Calculated properties

compound & symmetry & system & functional & remark & highest zone-center phonon [cm⁻¹] \\
\hline
monoclinic ScIn$_2$AlO$_6$ (scandium indium aluminum oxide) & Cm, No. 8 & - & MACE-MPA-0 (machine-learned potential) & without LO-TO splitting & 689 \\
TaW3 & Cmmm & - & r2SCAN & without LO-TO splitting & 212 \\
L12 Ni3Ge & Pm-3m & at 4 GPa & SevenNet-0 (machine-learned potential) & without LO-TO splitting & 242 \\
alpha-magnesium antimonide & - & - & PET-OMAD-S (machine-learned potential) & without LO-TO splitting & 243 \\
rock-salt barium telluride & - & +1.5% [001] uniaxial strain & PBEsol & without LO-TO splitting & 97 \\
orthorhombic BaMgS$_2$ (barium magnesium sulfide) & Cmc2$_1$, No. 36 & - & r2SCAN+rVV10 & without LO-TO splitting & 411 \\
orthorhombic ZnAl$_2$SiP$_4$ & Pmn2$_1$, No. 31 & - & r2SCAN+rVV10 & without LO-TO splitting & 487 \\
W3S4Se2 & Cm & - & optB88-vdW & without LO-TO splitting & 413 \\
rhombohedral zinc metasilicate & R-3c, No. 167 & - & PBEsol & without LO-TO splitting & 1021 \\
HfTiC & R3m & - & PET-OMat-S (machine-learned potential) & without LO-TO splitting & 607 \\
tetragonal InPS$_4$ & I-4, No. 82 & - & r2SCAN & without LO-TO splitting & 546 \\
rhombohedral Na$_2$Ca(CO$_3$)$_2$ & R-3, No. 148 & - & r2SCAN & without LO-TO splitting & 1425 \\